Formula, Symmetry, Theory, Volume of the conventional unit cell [Å³], Number of formula units Z
ZrTi2NiPd3As4, Pm, r2SCAN, 183.1, 1